Computed values

Formula & Space group & Case & Method & Remark & Result & experiment \\
\hline
orthorhombic BiCuNiO4 & Imma & - & HSE06 & - & calculated minimum vertical gap between the valence and conduction bands 0.38 eV & - \\
triclinic Ca5Cu2Ir2O12 & P1 & - & r2SCAN+U & - & hull distance 86 meV/atom; density 5.59 g/cc; formation energy with SOC -2.049 eV atom⁻¹ & - \\
tetragonal YC2 & I4/mmm & +1% uniaxial strain along [110] & HSE06 & - & calculated E_g 0.00 eV & unstrained YC2 (CaC2 type (C11a), body-centred tetragonal, I4/mmm): band gap = 0 eV (a metal, no gap) \\
tetragonal HfO4Ti & I41/a & Ti_i center, at the chemical potential limit most favorable to the defect & r2SCAN with HSE06 band edges & further charges may be stable & energy of formation for net charge +4 with the electron chemical potential at the VBM -11.30 eV; energy of formation for net charge +3 with the electron chemical potential at the VBM -8.12 eV; energy of formation for net charge +2 with the electron chemical potential at the VBM -4.72 eV; energy of formation for net charge 0 with the electron chemical potential at the VBM 3.23 eV & - \\